Computed values

Calculations on NaNiCl₃ (R-3) with PBEsol+DMFT yield a largest lasting moment of a d shell in the paramagnet of 1.889 μB and a largest instantaneous moment of a d shell of 1.919 μB. With PBEsol+DMFT, we obtain for TiMgGa (P6₃/mmc) a largest lasting moment of a d shell in the paramagnet of 0.276 μB, a largest instantaneous moment of a d shell of 1.737 μB and a mass enhancement of the quasiparticles of 1.309. Calculations on MnNi₆Zn (P-6m2) with PBEsol+DMFT yield a largest lasting moment of a d shell in the paramagnet of 3.453 μB and a largest instantaneous moment of a d shell of 3.630 μB. Calculations on PdFePt₅ (Cm) with PBEsol+DMFT yield a largest lasting moment of a d shell in the paramagnet of 2.880 μB and a largest instantaneous moment of a d shell of 3.025 μB. With PBEsol+DMFT, we obtain for CsRhS₂ (R3m) a largest lasting moment of a d shell in the paramagnet of 0.020 μB and a largest instantaneous moment of a d shell of 1.169 μB. Calculations on LuRu₂GeSi (Fmm2) with PBEsol+DMFT yield a largest lasting moment of a d shell in the paramagnet of 0.087 μB, a largest instantaneous moment of a d shell of 1.431 μB and a mass enhancement of the quasiparticles of 1.087. With PBEsol+DMFT, we obtain for Ti2SeS (P-6m2) (1 + 1 superlattice) a largest lasting moment of a d shell in the paramagnet of 0.060 μB, a largest instantaneous moment of a d shell of 1.599 μB and a mass enhancement of the quasiparticles of 1.214. Calculations on BaSrCu3O5 (Pm) with PBEsol+DMFT yield a largest lasting moment of a d shell in the paramagnet of 0.384 μB, a largest instantaneous moment of a d shell of 0.913 μB and a mass enhancement of the quasiparticles of 3.154. With PBEsol+DMFT, we obtain for the V_Cl⁰ defect in MgMnBi₂S₄Cl₂ (C2/m) (30-atom host supercell) (remark: not the ground state) a largest lasting moment of a d shell in the paramagnet of 4.794 μB and a largest instantaneous moment of a d shell of 4.816 μB. With PBEsol+DMFT, we obtain for Cu4MnSe4 (I-42m) a largest lasting moment of a d shell in the paramagnet of 3.779 μB and a largest instantaneous moment of a d shell of 3.915 μB. With PBEsol+DMFT, we obtain for rock-salt niobium monocarbide (Fm-3m) (biaxially strained by +0.8% in the (110) plane) a largest lasting moment of a d shell in the paramagnet of 0.000 μB, a largest instantaneous moment of a d shell of 1.654 μB and a mass enhancement of the quasiparticles of 1.057. With PBEsol+DMFT, we obtain for a (100)-oriented surface of KMnTe₂ (I-4m2) (thickness t = 8.5 Å) a largest lasting moment of a d shell in the paramagnet of 3.932 μB and a largest instantaneous moment of a d shell of 4.033 μB.